Simulation summary

Crystal & Space group & Method & Result \\
\hline
In2Al2STe3 & P3m1 & MACE-MPA-0+D3(BJ) (machine-learned potential) & unit cell volume 247.0 Å³; number of formula units Z 1 \\
Ga$_5$BN$_4$As$_2$ & P3m1 & optB88-vdW & volume of the unit cell (Z = 1) 169.2 Å³ \\
BiSbSeTe$_2$ & R3m & PBEsol+D3(BJ) & volume of the conventional unit cell (hexagonal axes, 15 atoms) 446.5 Å³; volume per atom 29.76 Å³ \\
Bi$_2$OSe$_2$ & P4/nmm & optB86b-vdW & unit cell volume 242.0 Å³; number of atoms in the cell 10 \\
NbTi$_5$C$_3$ & P31m & SCAN+rVV10 & unit cell volume 118.8 Å³; number of formula units Z 1 \\
Al$_2$CuRh & Fm-3m & r2SCAN & cell volume 210.5 Å³; number of atoms in the cell 16 \\
In$_8$CuAu & C222 & PBEsol & unit cell volume 465.1 Å³; number of atoms in the cell 20; volume per atom 23.25 Å³ \\
In$_3$PSb$_2$ & P3m1 & PET-OMat-S (machine-learned potential) & unit cell volume 198.5 Å³; number of formula units Z 1 \\
MgAlPO5 & P21/c & PET-OMat-S (machine-learned potential) & unit cell volume (32 atoms) 410.5 Å³; volume per atom 12.83 Å³ \\
wurtzite CdO & P63mc & PET-OMAD-S (machine-learned potential) & unit-cell volume (4 atoms) 64.72 Å³ \\
cubic PTO & - & revPBE & volume of the unit cell 63.69 Å³; number of atoms in the cell 5 \\
hafnium silicate & Cmmm & PET-OMat-S (machine-learned potential) & unit-cell volume (12 atoms) 124.1 Å³ \\